{"compound": "YAlTeO6", "space_group": "P-31c", "system": "nitrogen substitutional on oxygen, in the growth that favours it most", "method": "r²SCAN with HSE06 band edges", "remark": "further charges may be stable", "defect formation energy at the valence band maximum (q = +3) [eV]": 1.20, "defect formation energy at the valence band maximum (q = +2) [eV]": 1.95, "defect formation energy at the valence band maximum (q = +1) [eV]": 3.19, "defect formation energy at the valence band maximum (q = 0) [eV]": 4.27, "defect formation energy at the valence band maximum (q = -1) [eV]": 7.32}
{"compound": "sodalite-type Mg4P6N12S", "system": "oxygen substitutional on nitrogen, in the growth that favours it most", "method": "r²SCAN with HSE06 band edges", "defect formation energy at the valence band maximum (q = +1) [eV]": -1.80, "defect formation energy at the valence band maximum (q = 0) [eV]": 2.73, "defect formation energy at the valence band maximum (q = -1) [eV]": 6.34}
{"compound": "PbSnTe2", "space_group": "R3m", "system": "interstitial Te, in the growth that favours it most", "method": "r²SCAN+rVV10 with HSE06 band edges", "remark": "further charges may be stable", "defect formation energy at the valence band maximum (q = 0) [eV]": 0.90, "defect formation energy at the valence band maximum (q = -2) [eV]": 2.06}
{"compound": "Ba3Sc4O9", "space_group": "R-3m", "system": "N on O's site, site 18h at 0.16 0.84 0.78, in the growth that favours it most", "method": "r²SCAN with HSE06 band edges", "defect formation energy at the valence band maximum (q = 0) [eV]": 2.13, "defect formation energy at the valence band maximum (q = -1) [eV]": 4.05}
{"compound": "TiGe2O6", "space_group": "C2/c", "system": "native titanium interstitial, in the growth that favours it most", "method": "r²SCAN with HSE06 band edges", "remark": "further charges may be stable", "defect formation energy at the valence band maximum (q = +4) [eV]": -10.08, "defect formation energy at the valence band maximum (q = +3) [eV]": -7.98, "defect formation energy at the valence band maximum (q = +2) [eV]": -4.25}
{"compound": "pucherite (BiVO4)", "system": "native bismuth interstitial, in the growth that favours it most", "method": "r²SCAN with HSE06 band edges", "defect formation energy at the valence band maximum (q = +5) [eV]": -7.07, "defect formation energy at the valence band maximum (q = +4) [eV]": -5.82, "defect formation energy at the valence band maximum (q = +3) [eV]": -5.04, "defect formation energy at the valence band maximum (q = +2) [eV]": -1.74, "defect formation energy at the valence band maximum (q = 0) [eV]": 3.15}
{"compound": "tetradymite-type Bi2Te2Se", "system": "fluorine substitutional on selenium, in the growth that favours it most", "method": "r²SCAN+rVV10 with HSE06 band edges", "remark": "further charges may be stable", "defect formation energy at the valence band maximum (q = +1) [eV]": 0.43, "defect formation energy at the valence band maximum (q = 0) [eV]": 1.14}
{"compound": "La3CuSiS7", "space_group": "P63", "system": "vanadium substitutional on copper, in the growth that favours it most", "method": "r²SCAN with HSE06 band edges", "remark": "further charges may be stable", "defect formation energy at the valence band maximum (q = +4) [eV]": -1.82, "defect formation energy at the valence band maximum (q = +3) [eV]": -2.09, "defect formation energy at the valence band maximum (q = +2) [eV]": -1.92, "defect formation energy at the valence band maximum (q = +1) [eV]": -0.85}